Calculated properties

According to PET-OMAD-S (machine-learned potential), ScTi3P2 in I4mm has an E_form of -1.2 eV/atom.
According to r2SCAN meta-GGA, Ca2Pd5Sn3 in Cmc21 has an E_form of -0.7 eV/atom.
According to r²SCAN+U, K2Cu3Ge5O14 in P-1 has an E_form of -1.7 eV/atom.
At the HSE06 hybrid DFT level, Ru2NiAl3 in P4/mmm (remark: doubtful: it includes the strain energy of another functional's geometry) shows an E_form of -0.9 eV/atom.
At the r2SCAN meta-GGA level, TiNiAl6 in C2/m (C2/m order with 83% unlike pairs) shows an E_form of -0.3 eV/atom.
At the r2SCAN meta-GGA level, Pd2Cu2Ag3 in Cmmm shows an E_form of 0.0 eV/atom.
According to r²SCAN+U, EuNiB3O7 in Cmme has an E_form of -2.6 eV/atom.
According to AM05, Pd5ZnP in P4/mmm has an E_form of -0.5 eV/atom.
According to MS-B86bl, Ag2CuAu9 in C2/m (remark: doubtful: it includes the strain energy of another functional's geometry) has an E_form of 0.0 eV/atom.
At the WC level, Sc5In3N8 in P4mm shows an E_form of -1.2 eV/atom.
According to r2SCAN meta-GGA, La3CuAu3 in Imm2 has an E_form of -0.7 eV/atom.
According to r2SCAN meta-GGA, Ba9La3Mg5Nb7O36 in Pmm2 has an E_form of -3.2 eV/atom.